Simulation summary

Calculations on Sr₂Si₅N₈ (Pmn2₁, No. 31) with revPBE+D3 yield a unit cell volume (Z = 2) of 361.5 Å³ and a volume per atom of 12.05 Å³.

Calculations on Al3BSb2As2 (Amm2) with HSE12s yield a unit cell volume (Z = 2) of 371.4 Å³ and a volume per atom of 23.21 Å³.

Calculations on MnCu4In (P63mc) with r2SCAN meta-GGA yield a cell volume V of 164.6 Å³ and a number of formula units Z of 2.

Calculations on Fe₃VTa₂ (R-3m, No. 166) with r2SCAN meta-GGA (remark: doubtful) yield a cell volume (hexagonal axes, Z = 3) of 247.6 Å³ and a volume per atom of 13.76 Å³.

With r2SCAN meta-GGA, we obtain for SnPd₂Lu₂ (P4/mbm, No. 127) a unit cell volume (10 atoms) of 208.7 Å³.

With PET-MAD-S 1.6 (machine-learned potential), we obtain for SnSi₂O₆ (C2, No. 5) a unit cell volume of 256.6 Å³, a number of formula units Z of 2 and a volume per atom of 14.26 Å³.

Calculations on In₃NaP₂Te₂ (P-4m2, No. 115) with N12 yield a unit cell volume (8 atoms) of 245.4 Å³.

Calculations on HgF2 (Fm-3m) with r2SCAN meta-GGA yield a unit-cell volume (Z = 4) of 170.9 Å³ and a volume per atom of 14.24 Å³.

Calculations on Li2PdPtH6 (R-3) with r2SCAN meta-GGA yield a conventional cell volume (hexagonal axes) of 257.4 Å³ and a number of atoms in the cell of 30.

Calculations on Ba12MgAg6 (Im-3) with r2SCAN meta-GGA yield a volume of the conventional unit cell of 1697 Å³ and a number of atoms in the cell of 38.

With r2SCAN+rVV10, we obtain for TiGeO₄ (P-42₁m, No. 113) a volume of the conventional unit cell (12 atoms) of 118.0 Å³.

With GGA-PBEsol, we obtain for Ga₂Al₃As₄Bi (R3m, No. 160) a unit-cell volume (hexagonal axes) of 733.4 Å³, a number of atoms in the cell of 30 and a volume per atom of 24.45 Å³.

Calculations on BiLiF₆ (R-3, No. 148) with r2SCAN meta-GGA yield a unit cell volume (hexagonal axes) of 317.0 Å³ and a number of formula units Z of 3.

Calculations on Ti₅Ta₂ (I4/mmm, No. 139) with PET-OMAD-S (machine-learned potential) yield a unit cell volume of 235.4 Å³ and a number of atoms in the cell of 14.

With PBE+D3(BJ), we obtain for 1T-NbSe₂ a conventional cell volume (3 atoms) of 62.10 Å³.

Calculations on TlNiSe (C2/m, No. 12) with HSE06 hybrid DFT (remark: doubtful: it relaxed to a cell whose proportions differ from the given one's by over 8%) yield a unit cell volume of 281.5 Å³ and a number of atoms in the cell of 12.